alpha-BaCaAlF7 was studied in DFT (r2SCAN), where its shear elastic modulus equals 30.4 GPa, its modulus of elasticity in tension equals 79.5 GPa, its Poisson ratio equals 0.31, its ρ equals 4.16 g/cm3, its bulk modulus equals 68.4 GPa and its universal anisotropy index A^U equals 0.60.
Y3Zn8 (space group Immm) was studied in DFT (r2SCAN), where its number of electrons in occupied 4d states per Y atom equals 2.7, its mean energy of the filled yttrium 4d states measured from the Fermi level equals -1.89 eV, its number of electrons in occupied 3d states per Zn atom equals 10 and its mean energy of the filled zinc 3d states measured from the Fermi level equals -7.34 eV.
Within DFT (r2SCAN), Mg2Ni3P (magnesium nickel phosphide) (space group R-3m) is found to have a volume of 12.6 A^3/atom.
Within DFT (r2SCAN), NiAuSn4 intermetallic (space group P21/c) is found to have a product of resistivity and electron mean free path along the least favourable axis of 25.1 ×10⁻¹⁶ Ω m².